Calculated properties

| compound | symmetry | case | method | remark | result |
|---|---|---|---|---|---|
| CaMoO₄(001) (I4₁/a)/Gd₃NbO₇(010) (Cmcm) interface | - | - | r2SCAN+rVV10 | - | work of separation 0.90 J/m²; shortest distance across 2.16 Å; interface dipole -0.39 eV |
| NbAgK₂S₄ | Fddd, no. 70 | - | r2SCAN+rVV10 | has imaginary modes | most imaginary phonon frequency -22 cm-1; highest phonon frequency 453 cm-1 |
| InTl₂KBr₄ | P2/m, no. 10 | (100) biaxial strain, ε_∥ = -2.4%, ε_⊥ = 0 | PET-OMat-S (machine-learned potential) | - | energy relative to the unstrained cell 4.862 meV/atom; mean in-plane stress, positive in tension -0.897 GPa |
| In2Al3AsSb4 | Cm | on the lattice of Ga2Al3AsSb4 | TPSSh | - | calculated band gap 1.49 eV |
| BaPTe₃ | P2₁/c, no. 14 | - | r2SCAN+rVV10 | - | energy above hull 16 meV/atom; cohesive energy 3.52 eV/atom; density 5.23 g/cm³; formation energy with spin-orbit coupling -0.856 eV/atom |
| ζ-Sn₃Cu₁₀ | P6₃/m, no. 176 | - | r2SCAN | - | elastic constant (C11) 200 GPa; elastic constant (C12) 94.6 GPa; elastic constant (C13) 88.1 GPa; elastic constant (C33) 216 GPa; elastic constant (C44) 41.4 GPa |
| GaPSe₂S₂ | P222, no. 16 | - | r2SCAN | - | powder d 5.85 pm/V; largest d with pump and harmonic polarised alike 7.99 pm/V; Miller ratio 0.110 pm/V |
| Gd₅O₁₀Se₂Br₃ | C2/m, no. 12 | - | r2SCAN | - | volume 17.3 Å³/atom |
| CdGeN2 | I-42d | electrons | r2SCAN+SOC | - | Seebeck coefficient at 900 K (doping 1e+18 per cm³) -397 μV/K; Seebeck coefficient at 900 K (doping 1e+19 per cm³) -209 μV/K; Seebeck coefficient at 900 K (doping 1e+20 per cm³) -75 μV/K |
| HfAgCsTe₃ | P2₁/m, no. 11 | missing cesium atom (v_{Cs}) | HSE06 | - | transition level above valence band (0/-1) 0.03 eV; transition level below conduction band (0/-1) 0.74 eV |
| IrSrO₃ | R3̄c, no. 167 | - | r2SCAN | - | states at the Fermi level 0.37 per eV per atom |
| CuPdCa₄ | C2/c, no. 15 | - | r2SCAN | - | plasma frequency 2.98 eV; rms Fermi velocity 4.32 ×10⁵ m/s; resistivity times mean free path 25.5 ×10⁻¹⁶ Ω m²; lowest plasma frequency 2.57 eV; highest plasma frequency 3.57 eV; resistivity times mean free path along best axis 18.7 ×10⁻¹⁶ Ω m² |